Calculations on NiP2TeO9 in Pnma with HSE yield a calculated least direct gap of 3.23 eV and a calculated band gap with spin-orbit coupling of 3.20 eV.
Calculations on substitutional aluminum on the beryllium site (Al<sub>Be</sub>) in monoclinic ZnBe<sub>2</sub>Se<sub>3</sub> in #9 (4a site at (0.0, 0.25, 0.5)) with DD-RSH-CAM yield a transition level above valence band (+1/-1) of 3.52 eV and a transition level below conduction band (+1/-1) of 0.46 eV.
Calculations on holes in rhombohedral Cu<sub>3</sub>NbSe<sub>3</sub>S in #160 with r2SCAN + spin-orbit coupling yield a Seebeck coefficient at 300 K (doping 1e+18 per cm³) of 522 μV/K, a Seebeck coefficient at 300 K (doping 1e+19 per cm³) of 332 μV/K, a Seebeck coefficient at 300 K (doping 1e+20 per cm³) of 181 μV/K and a Seebeck coefficient at 300 K (doping 1e+21 per cm³) of 68 μV/K.
With r²SCAN, we obtain for orthorhombic Ba<sub>4</sub>GaTaO<sub>8</sub> in #65 (remark: without LO-TO splitting) a top optical phonon of 761 cm⁻¹.
Calculations on monoclinic C<sub>14</sub>H<sub>12</sub>N<sub>2</sub>O<sub>6</sub> in #14 with r2SCAN+rVV10 yield an electron density of states mass of 12 m_e, an effective density of conduction states at 300 K of 1e+21 per cm³, a distance to the next conduction band of 0.00 eV, a hole mass of 5.6 m_e, a hole density of states mass of 7.3 m_e and an effective density of valence states at 300 K of 5e+20 per cm³.
Calculations on tetragonal SrAl<sub>2</sub>Te<sub>4</sub> in #97 (temperature: 600 K) with r2SCAN+rVV10 yield a lattice thermal conductivity of 0.85 W/(m K), an isotopically pure lattice thermal conductivity of 0.85 W/(m K), a lattice thermal conductivity in 100 nm grains of 0.74 W/(m K), a lattice thermal diffusivity of 0.68 mm²/s, an isochoric heat capacity of 1.24 MJ/(m³ K) and a heat capacity weighted anharmonic linewidth percent of frequency of 3.3.
Calculations on substitutional aluminum on the magnesium site (Al<sub>Mg</sub>) in antifluorite Mg<sub>2</sub>Ge (at the allowed chemical potentials that minimize its formation energy) with r2SCAN with HSE06 band edges yield a formation energy with Fermi level at valence band top (charge +1) of 0.04 eV and a formation energy with Fermi level at valence band top (charge 0) of 0.54 eV.
With r²SCAN, we obtain for monoclinic Ba<sub>4</sub>CuAu in #14 a volume of 48.6 Å³ per atom.